DFT results

cubic AuCu$_{4}$Lu [F$\bar{4}$3m]; mBEEF; cell volume (Z = 4) 338.8 Å³
SrAuSn3 [I4mm]; DFT (PBE); cell volume 286.9 Å³; number of atoms in the cell 10
CuTaTe5 [Cmcm, no. 63]; rVV10; cell volume (Z = 4) 804.7 Å³
cubic Ba$_{2}$FeO$_{6}$Re [Fm$\bar{3}$m]; DFT (r2SCAN); cell volume 522.4 Å³; number of formula units Z 4
monoclinic N$_{6}$Ti$_{5}$Zn [C2/m]; DFT (r2SCAN); cell volume (24 atoms) 229.0 Å³
orthorhombic hafnium titanate (HfTiO$_{4}$) [Pmn2$_{1}$]; DFT (PBE); cell volume 140.1 Å³; number of atoms in the cell 12; volume per atom 11.68 Å³
hexagonal Ag$_{2}$Al$_{3}$Pr [P6/mmm]; DFT (r2SCAN); cell volume 116.7 Å³; number of atoms in the cell 6
Na2PtC2 [P-3m1]; DFT (r2SCAN); cell volume (Z = 1) 89.64 Å³
strontianite (strontium carbonate) [Pnma]; r2SCANh; cell volume 257.2 Å³; number of atoms in the cell 20
rhombohedral cadmium metastannate (CdSnO$_{3}$) [R3c]; DFT (r2SCAN); cell volume (hexagonal axes, Z = 6) 371.7 Å³
tetragonal NbO$_{6}$Pb$_{2}$Sn [P4/mmm]; DFT (PBEsol); cell volume (10 atoms) 135.4 Å³; volume per atom 13.54 Å³
chalcopyrite N$_{2}$NaP [I$\bar{4}$2d]; PET-MAD-S 1.6 (machine-learned potential); cell volume (Z = 4) 171.1 Å³; volume per atom 10.69 Å³
orthorhombic MnRb$_{2}$Te$_{2}$ [Ibam]; PET-OMat-S (machine-learned potential); cell volume 819.8 Å³; number of formula units Z 4; volume per atom 40.99 Å³
hexagonal Co$_{3}$Ta$_{2}$V [P6$_{3}$/mmc]; MACE-MPA-0 (machine-learned potential); cell volume (Z = 2) 158.6 Å³
MgBr2 [P-3m1]; PET-OMATPES (a learned potential that was trained on r2SCAN), at its own relaxed structure and not DFT's; cell volume (3 atoms) 83.28 Å³
Cs2MoI6 [P-3m1]; DFT (r2SCAN); cell volume 389.3 Å³; number of formula units Z 1
tetragonal Mo$_{2}$Nb$_{3}$ [I4/mmm]; DFT (PBEsol); cell volume 165.2 Å³; number of formula units Z 2
triclinic InP$_{2}$Se$_{6}$Tl [P$\bar{1}$]; RPBE (remark: it relaxed far from the starting structure); cell volume (20 atoms) 753.2 Å³
SrAg3Ga2 [P6/mmm]; MS2; cell volume (6 atoms) 123.2 Å³; volume per atom 20.53 Å³
TiCo2Si6 [P-3m1]; DFT (r2SCAN); cell volume 124.7 Å³; number of formula units Z 1
Sn2S3Se [Cm]; PBE+D3; cell volume 290.5 Å³; number of formula units Z 2
tetragonal IrRu$_{2}$ [I4/mmm]; optB88-vdW; cell volume 84.42 Å³; number of atoms in the cell 6; volume per atom 14.07 Å³
InTaO4 [Cmmm]; DFT (PBEsol); cell volume 148.2 Å³; number of atoms in the cell 12; volume per atom 12.35 Å³
Y2GaSi [Pm]; DFT (LDA); cell volume 85.73 Å³; number of formula units Z 1